Computed values

Compound	Symmetry	Functional	Result
hexagonal Cs3Y2I9	P63/mmc	r2SCAN+rVV10	effective hole mass parallel to the ab plane 1.4 m_e; m*_h,∥c 4.9 m_e
orthorhombic GaPO4 (gallium phosphate)	C2221	DFT-r2SCAN	hole eff. mass (a direction) 4.4 m_e; m*_h,∥c 5.2 m_e; hole effective mass along [010] 14 m_e
trigonal KNaZrCl6	P-31c	r2SCAN+rVV10	effective hole mass parallel to the ab plane 27 m_e; m*_h,∥c 7.2 m_e
orthorhombic KLiZrO3	Cmcm	DFT-r2SCAN	hole eff. mass (a direction) 2.1 m_e; hole effective mass along [010] 5.0 m_e; m*_h,∥c 14 m_e
triclinic C4H6N4O8	P-1	r2SCAN+rVV10	hole mass 21° off the (010) normal 8.1 m_e; effective mass of holes in the [101] direction 14 m_e; hole eff. mass (24° from bc-plane normal) 34 m_e
tetragonal NiV2O6 (nickel metavanadate)	P42/mnm	r2SCAN+U	effective hole mass parallel to the ab plane 2.5 m_e; m*_h,∥c 3.4 m_e
monoclinic Sr3Ca5Mn7TiO24	Cm	r2SCAN+U	hole eff. mass (a direction) 0.96 m_e; hole effective mass along [010] 0.96 m_e; m*_h,∥c 14 m_e
La2WTe6O18	P3c1	r2SCAN+rVV10	effective hole mass parallel to the ab plane 3.1 m_e; m*_h,∥c 7.7 m_e